Computed values

Cd₂SrSi₂ [I4/mmm], compare: mixture; DFT-PBE; DFT-PBE atomic volume: 22.97 Å3/atom; ΔEf (PBE): -0.207 eV per atom